## Heusler Co2VSn
r²SCAN results
volume of the conventional unit cell: 213.3 Å³
number of atoms in the cell: 16
volume per atom: 13.33 Å³

## BaSrI4 in P2/m
r2SCAN+rVV10 results
conventional cell volume: 289.3 Å³
number of atoms in the cell: 6

## gallium monoarsenide in P4_2/mnm
LDA results
unit cell volume: 188.6 Å³
number of atoms in the cell: 8

## BaAg3As2 in C2/m
r²SCAN results
conventional cell volume: 545.0 Å³
number of formula units Z: 4

## TaNbP2 in Imm2
SevenNet-l3i5 (machine-learned potential) results
volume of the conventional unit cell: 384.7 Å³
number of formula units Z: 6
volume per atom: 16.03 Å³

## K2PdSe10 in Pbam
PBEsol results
unit cell volume (52 atoms): 1465 Å³

## CdBiAs in P3m1
PBEsol results
unit cell volume (Z = 1): 76.66 Å³

## Nb6Zn2MgIn3 in I4mm
PBEsol results
unit cell volume: 423.3 Å³
number of atoms in the cell: 24

## V2SiC in P6_3/mmc
r²SCAN results
unit cell volume (Z = 2): 89.36 Å³
volume per atom: 11.17 Å³

## Cd5SSeTe3 in R3m
PBEsol results
cell volume (hexagonal axes, 30 atoms): 928.1 Å³

## NbSnS2Se2 in Cm
PBE+D3(BJ) results
conventional cell volume (12 atoms): 279.4 Å³

## TiPt3SSe7 in Pm
PBE+D3(BJ) results
unit-cell volume: 242.3 Å³
number of atoms in the cell: 12

## Mg2Ni10AsP3 in C2
PBEsol results
unit cell volume: 391.9 Å³
number of formula units Z: 2

## zinc monoselenide in P4_2/mnm
r2SCAN+D3(BJ) results
conventional cell volume: 188.0 Å³
number of formula units Z: 4

## CdZn3O4 in I-42m
r²SCAN results
unit-cell volume: 204.4 Å³
number of formula units Z: 2

## CsRb2(BF4)F2 in Cm
r²SCAN results
unit cell volume (Z = 2): 401.2 Å³

## AgSn2 in P63/mmc
optB88-vdW results
unit-cell volume (6 atoms): 150.9 Å³
volume per atom: 25.15 Å³

## Fe4Co8Ga3Ge in Pm-3m
r²SCAN results
unit cell volume (Z = 1): 182.9 Å³

## RbYBiH in R3m
r²SCAN results
unit-cell volume (hexagonal axes, Z = 3): 451.2 Å³

## Ba2STe in Pmmn
PET-OMAD-S (machine-learned potential) results
unit-cell volume: 294.2 Å³
number of formula units Z: 2

## Zn4TeSe3 in P-43m
r²SCAN results
unit cell volume (8 atoms): 192.0 Å³

## Ga5N2P2Sb in R3m
HSEsol results
cell volume V (hexagonal axes, 30 atoms): 527.2 Å³
volume per atom: 17.57 Å³

## Ti4NbAl in P3m1
r²SCAN results
unit cell volume: 204.2 Å³
number of atoms in the cell: 12

## Sr2Pt2Au in Immm
r²SCAN results
cell volume (10 atoms): 238.0 Å³

## TiCrN in P4/nmm
HISS results
unit cell volume (6 atoms): 59.85 Å³
volume per atom: 9.975 Å³

## manganous bromide in P-1
r2SCAN+U+rVV10 results
unit cell volume: 475.7 Å³
number of formula units Z: 6

## LaPt2GeSn in Pmm2
PET-MAD-S 1.6 (machine-learned potential) results
unit cell volume (10 atoms): 211.0 Å³

## CuIn11W12O48 in P1
HSE06 results
unit cell volume: 859.0 Å³
number of atoms in the cell: 72

## H2GeMoO6 in R-3
r²SCAN results
cell volume (hexagonal axes): 239.2 Å³
number of formula units Z: 3

## Zr3Ir2Au3 in P-62m
r²SCAN results
volume of the conventional unit cell: 149.0 Å³
number of atoms in the cell: 8
volume per atom: 18.63 Å³

## Pb2MgSnTe4 in R-3m
PBEsol results
unit-cell volume (hexagonal axes): 743.2 Å³
number of atoms in the cell: 24

## In2Al2N3As in R3m
PBEsol+SOC results
unit cell volume (hexagonal axes, 24 atoms): 368.3 Å³